Cu3PtBa2Sb4 in P-4m2 was studied in r2SCAN, where its 5d-projected local density of states at the Fermi level per eV per barium atom equals 0.29, its 5d-projected local density of states at the Fermi level per eV per platinum atom equals 0.50, its 3d-projected local density of states at the Fermi level per eV per copper atom equals 0.13, its 5s-projected local density of states at the Fermi level per eV per antimony atom equals 0.037 and its 5p-projected local density of states at the Fermi level per eV per antimony atom equals 0.50.
YRh2Ga in P4/mmm was studied in r2SCAN, where its 4d-projected local density of states at the Fermi level per eV per yttrium atom equals 0.070, its 4d-projected local density of states at the Fermi level per eV per rhodium atom equals 0.15, its 4s-projected local density of states at the Fermi level per eV per gallium atom equals 0.067 and its 4p-projected local density of states at the Fermi level per eV per gallium atom equals 0.19.
Within r2SCAN, MgTi4Ni5 in P4/mmm is found to have a 3d-projected local density of states at the Fermi level per eV per titanium atom of 1.38 and a 3d-projected local density of states at the Fermi level per eV per nickel atom of 0.64.
AgTaS3 in Cmcm was studied in r2SCAN, where its 4d-projected local density of states at the Fermi level per eV per silver atom equals 0.006, its 5d-projected local density of states at the Fermi level per eV per tantalum atom equals 0.022 and its 3p-projected local density of states at the Fermi level per eV per sulfur atom equals 0.009.
Within r2SCAN, AlNb3B8 in P6/mmm is found to have a 4d-projected local density of states at the Fermi level per eV per niobium atom of 0.76, a 3p-projected local density of states at the Fermi level per eV per aluminum atom of 0.031 and a 2p-projected local density of states at the Fermi level per eV per boron atom of 0.095.
SnPd4Sc3 in P4/mmm was studied in r2SCAN, where its 3d-projected local density of states at the Fermi level per eV per scandium atom equals 0.67, its 4d-projected local density of states at the Fermi level per eV per palladium atom equals 0.21, its 5s-projected local density of states at the Fermi level per eV per tin atom equals 0.039 and its 5p-projected local density of states at the Fermi level per eV per tin atom equals 0.49.
La6P2Se3S in C2/m was studied in r2SCAN+rVV10, where its 5d-projected local density of states at the Fermi level per eV per lanthanum atom equals 0.59, its 4f-projected local density of states at the Fermi level per eV per lanthanum atom equals 0.12, its 3p-projected local density of states at the Fermi level per eV per phosphorus atom equals 0.060, its 4p-projected local density of states at the Fermi level per eV per selenium atom equals 0.061 and its 3p-projected local density of states at the Fermi level per eV per sulfur atom equals 0.039.
Ni5Ru in Cmmm was studied in r2SCAN, where its 3d-projected local density of states at the Fermi level per eV per nickel atom equals 0.78 and its 4d-projected local density of states at the Fermi level per eV per ruthenium atom equals 0.65.